Calculated properties

YHf2Sn (Cmcm) by DFT (r2SCAN) -> Fermi-level DOS projected onto Y 4d orbitals (per eV per Y atom) 1.09, Fermi-level DOS projected onto Hf 5d orbitals (per eV per Hf atom) 0.40, Fermi-level DOS projected onto Sn 5s orbitals (per eV per Sn atom) 0.005, Fermi-level DOS projected onto Sn 5p orbitals (per eV per Sn atom) 0.12
La5Ni2Cu5 (C2/m) by DFT (r2SCAN) -> Fermi-level DOS projected onto La 5d orbitals (per eV per La atom) 1.08, Fermi-level DOS projected onto La 4f orbitals (per eV per La atom) 0.10, Fermi-level DOS projected onto Ni 3d orbitals (per eV per Ni atom) 0.38, Fermi-level DOS projected onto Cu 3d orbitals (per eV per Cu atom) 0.088
cubic HfIrPdGa intermetallic (F$\bar{4}$3m, cubic) by DFT (r2SCAN) -> Fermi-level DOS projected onto Hf 5d orbitals (per eV per Hf atom) 0.47, Fermi-level DOS projected onto Ir 5d orbitals (per eV per Ir atom) 0.53, Fermi-level DOS projected onto Pd 4d orbitals (per eV per Pd atom) 0.34, Fermi-level DOS projected onto Ga 4s orbitals (per eV per Ga atom) 0.049, Fermi-level DOS projected onto Ga 4p orbitals (per eV per Ga atom) 0.41
monoclinic YPd$_{2}$In$_{2}$ intermetallic (P2$_{1}$/m, monoclinic) by DFT (r2SCAN) -> Fermi-level DOS projected onto Y 4d orbitals (per eV per Y atom) 0.48, Fermi-level DOS projected onto Pd 4d orbitals (per eV per Pd atom) 0.16, Fermi-level DOS projected onto In 5s orbitals (per eV per In atom) 0.036, Fermi-level DOS projected onto In 5p orbitals (per eV per In atom) 0.38
Ba2FeInO6 (Fm-3m) by r2SCAN+U -> Fermi-level DOS projected onto Ba 5d orbitals (per eV per Ba atom) 0.017, Fermi-level DOS projected onto Fe 3d orbitals (per eV per Fe atom) 0.069, Fermi-level DOS projected onto In 5s orbitals (per eV per In atom) 0.016, Fermi-level DOS projected onto In 5p orbitals (per eV per In atom) 0.008, Fermi-level DOS projected onto O 2p orbitals (per eV per O atom) 0.36
Hf2V4Ge3C3 (C2/c) by DFT (r2SCAN) -> Fermi-level DOS projected onto Hf 5d orbitals (per eV per Hf atom) 0.45, Fermi-level DOS projected onto V 3d orbitals (per eV per V atom) 1.27, Fermi-level DOS projected onto Ge 4s orbitals (per eV per Ge atom) 0.029, Fermi-level DOS projected onto Ge 4p orbitals (per eV per Ge atom) 0.19, Fermi-level DOS projected onto C 2p orbitals (per eV per C atom) 0.072
hexagonal lanthanum germanide La$_{2}$Ge (P$\bar{6}$2m, hexagonal) by DFT (r2SCAN) -> Fermi-level DOS projected onto La 5d orbitals (per eV per La atom) 0.68, Fermi-level DOS projected onto La 4f orbitals (per eV per La atom) 0.097, Fermi-level DOS projected onto Ge 4s orbitals (per eV per Ge atom) 0.021, Fermi-level DOS projected onto Ge 4p orbitals (per eV per Ge atom) 0.32
tetragonal Y$_{5}$Rh$_{2}$Zn intermetallic (I4/mcm, tetragonal) by DFT (r2SCAN) -> Fermi-level DOS projected onto Y 4d orbitals (per eV per Y atom) 0.78, Fermi-level DOS projected onto Rh 4d orbitals (per eV per Rh atom) 0.26, Fermi-level DOS projected onto Zn 3d orbitals (per eV per Zn atom) 0.010
rhombohedral Ti$_{3}$Al$_{2}$ intermetallic (R$\bar{3}$m, rhombohedral) by DFT (r2SCAN) -> Fermi-level DOS projected onto Ti 3d orbitals (per eV per Ti atom) 0.72, Fermi-level DOS projected onto Al 3p orbitals (per eV per Al atom) 0.13
orthorhombic platinum bismuth telluride PtBi$_{2}$Te (Pnma, orthorhombic) by r2SCAN+rVV10 -> Fermi-level DOS projected onto Pt 5d orbitals (per eV per Pt atom) 0.19, Fermi-level DOS projected onto Bi 6s orbitals (per eV per Bi atom) 0.022, Fermi-level DOS projected onto Bi 6p orbitals (per eV per Bi atom) 0.28, Fermi-level DOS projected onto Te 5s orbitals (per eV per Te atom) 0.017, Fermi-level DOS projected onto Te 5p orbitals (per eV per Te atom) 0.14
cubic TaRh$_{2}$Zn intermetallic (Fm$\bar{3}$m, cubic) by DFT (r2SCAN) -> Fermi-level DOS projected onto Ta 5d orbitals (per eV per Ta atom) 0.80, Fermi-level DOS projected onto Rh 4d orbitals (per eV per Rh atom) 0.70, Fermi-level DOS projected onto Zn 3d orbitals (per eV per Zn atom) 0.007
orthorhombic AgIn$_{3}$Ga intermetallic (Cmce, orthorhombic) by DFT (r2SCAN) -> Fermi-level DOS projected onto Ag 4d orbitals (per eV per Ag atom) 0.048, Fermi-level DOS projected onto In 5s orbitals (per eV per In atom) 0.12, Fermi-level DOS projected onto In 5p orbitals (per eV per In atom) 0.31, Fermi-level DOS projected onto Ga 4s orbitals (per eV per Ga atom) 0.097, Fermi-level DOS projected onto Ga 4p orbitals (per eV per Ga atom) 0.32